Simulation summary

MoN4Nb2Zr (P-6m2) by PBEsol (remark: without LO-TO splitting) -> highest-frequency Γ mode without LO–TO splitting 652 cm^-1
hcp Re, under biaxial strain of +2.4% in the (0001) plane by PBEsol (remark: without LO-TO splitting) -> highest-frequency Γ mode without LO–TO splitting 111 cm^-1